orthorhombic intermetallic MgZn2Ga5 (space group Immm, No. 71) | r2SCAN | DOS at EF 0.29 per eV per atom
tetragonal intermetallic LaAg4Al8 (space group I4/mmm, No. 139) | r2SCAN | DOS at EF 0.31 per eV per atom
hexagonal intermetallic TaZn2 (space group P63/mmc, No. 194) | r2SCAN | DOS at EF 0.32 per eV per atom
Ca2Pd2P (space group C2/c) | r2SCAN | DOS at EF 0.25 per eV per atom
hexagonal Hf4ZnC2Bi (space group P-6m2, No. 187) | r2SCAN | DOS at EF 0.44 per eV per atom
orthorhombic ordered SrSn1.5Ge0.5 (space group Imm2, No. 44) | r2SCAN | DOS at EF 0.35 per eV per atom
LaIr2Sn2 (space group P21/m) | r2SCAN | DOS at EF 0.64 per eV per atom
orthorhombic FeSe2F2 (space group Cmmm, No. 65) | r2SCAN+rVV10 | DOS at EF 0.46 per eV per atom
tetragonal intermetallic PdPt2Al2 (space group P4/mbm, No. 127) | r2SCAN | DOS at EF 0.26 per eV per atom
ScCrCo2Sb2 (space group Pmn21) | r2SCAN | DOS at EF 0.48 per eV per atom
cubic Ti3NbN4 (titanium niobium nitride) (space group Pm-3m, No. 221) | r2SCAN | DOS at EF 0.43 per eV per atom
tetragonal Pu4Cl5F4 (space group I4/m, No. 87) | r2SCAN+U | DOS at EF 0.86 per eV per atom
orthorhombic intermetallic La2NiCu5 (space group Cmcm, No. 63) | r2SCAN | DOS at EF 0.51 per eV per atom
orthorhombic Ba6Sb3O (space group Cmc21, No. 36) | r2SCAN+rVV10 | DOS at EF 0.25 per eV per atom
tetragonal NiSn2Te2F2 (space group P-4m2, No. 115) | r2SCAN | DOS at EF 0.47 per eV per atom
tetragonal intermetallic Sc3Mg2Al (space group P4/mmm, No. 123) | r2SCAN | DOS at EF 0.61 per eV per atom
cubic ytterbium hexaboride (space group Pm-3m, No. 221) | r2SCAN | DOS at EF 0.25 per eV per atom
La6AuGa (space group I4/mmm) | r2SCAN | DOS at EF 0.97 per eV per atom
orthorhombic intermetallic LaPtGa2Al (space group Imm2, No. 44) | r2SCAN | DOS at EF 0.46 per eV per atom
hexagonal intermetallic Mg3IrCu2In3 (space group P-62m, No. 189) | r2SCAN | DOS at EF 0.31 per eV per atom
YPtGa4 (space group Cmcm) | r2SCAN | DOS at EF 0.26 per eV per atom
rhombohedral intermetallic Ni3Cu (space group R-3m, No. 166) | r2SCAN | DOS at EF 1.02 per eV per atom
rhombohedral Cs2Hg3CdF12 (cesium mercury cadmium fluoride) (space group R-3m, No. 166) | r2SCAN | DOS at EF 0.23 per eV per atom
hexagonal Zr6FeSe2 (zirconium iron selenide) (space group P-62m, No. 189) | r2SCAN | DOS at EF 0.54 per eV per atom
orthorhombic intermetallic LaCu3 (space group Pnma, No. 62) | r2SCAN | DOS at EF 0.45 per eV per atom
tetragonal LaRuGeF (space group P4/nmm, No. 129) | r2SCAN | DOS at EF 0.28 per eV per atom
monoclinic intermetallic Y2Cu2Al3 (space group C2/m, No. 12) | r2SCAN | DOS at EF 0.41 per eV per atom
monoclinic Ag3TcBr2F6 (space group C2/m, No. 12) | r2SCAN | DOS at EF 0.48 per eV per atom
SrScIn (space group P4/nmm) | r2SCAN | DOS at EF 0.13 per eV per atom
monoclinic Na3CuSb3 (sodium copper antimonide) (space group C2/m, No. 12) | r2SCAN+rVV10 | DOS at EF 0.23 per eV per atom
orthorhombic intermetallic HfZn16 (space group Cmcm, No. 63) | r2SCAN | DOS at EF 0.22 per eV per atom
BaAg12 (space group I4/mmm) | r2SCAN | DOS at EF 0.27 per eV per atom